| Formula | Space group | System | Method | Remark | Result |
|---|---|---|---|---|---|
| Hf(10-11) (P6_3/mmc) grown on CdAs2(110) (I4_122) | - | - | r2SCAN+rVV10 | this method failed a lab check: work of separation | work per unit area to separate the interface into two free surfaces 3.00 J/m² |
| In0.0625Ga0.9375P/Al0.375Ga0.625P on GaP(001) | - | - | HSE06 + spin-orbit coupling | - | conduction band step from the first layer to the second layer -0.201 eV; valence band step from the second layer to the first layer 0.255 eV; calculated band gap Eg of the first layer 2.16 eV; calculated band gap Eg of the second layer 2.21 eV |
| PdNbTa | P4/nmm | - | HSE06 | doubtful: it includes the strain energy of another functional's geometry | E_f -0.35 eV/atom |
| 4H-silicon carbide | P6_3mc | pair made of a sulfur substitutional on carbon and a sulfur substitutional on carbon | r2SCAN | - | (+3/+2) thermodynamic transition level above the valence band edge 1.48 eV; (+2/+1) thermodynamic transition level above the valence band edge 2.03 eV; (+1/0) thermodynamic transition level above the valence band edge 2.30 eV |
| W5Ti3 | Cmmm | - | EAM (force field) | - | lowest optical phonon frequency at Γ (imaginary shown as negative) 115.9 cm^-1 |
| K2AtBr | R-3m | - | r2SCAN+rVV10 | - | average Bader volume of K 22.8 Å3; average Bader volume of At 65.3 Å3; average Bader volume of Br 50.0 Å3 |
| Ga4CuNi3Ca2 | P-4m2 | - | r2SCAN | - | elastic tensor component C11 147 GPa; elastic tensor component C12 45.6 GPa; elastic tensor component C13 87.8 GPa; elastic tensor component C33 108 GPa; elastic tensor component C44 23.8 GPa; elastic tensor component C66 15.8 GPa |
| ordered Sc2SbTe0.5Se0.5 | P2/m | - | r2SCAN | - | bulk elastic modulus 71 GPa |
| CrRu3Ga2 | P4/mmm | - | r2SCAN | - | interband ε2 averaged over 800–2500 nm 32 |
| HfPdF6 | P-31c | - | r2SCAN | - | energy above the convex hull 43 meV/atom; cohesive energy Ec 5.00 eV/atom; crystal density 5.74 g cm⁻³; DFT+SOC formation energy -3.032 eV/atom |
| C20H22CdN8O6 | P-1 | - | r2SCAN+rVV10 shifted to the HSE06 gap | - | n(0) 1.87; ε∞ 3.50; refractive index at 589 nm 2.03; birefringence Δn at long wavelengths 0.680; Δn at 589 nm 1.006; direct optical absorption onset E_onset at 1 μm⁻¹ 2.91 eV |
| Rh5Ir4Cu | P4/mmm | - | r2SCAN | - | copper electric field gradient (Vzz) 0.68 ×10²¹ V/m²; ηQ(Cu) 0.00; Cu quadrupolar coupling constant CQ (absolute value) 3.63 MHz; position of the highest-frequency peak in the copper NQR spectrum 1.81 MHz |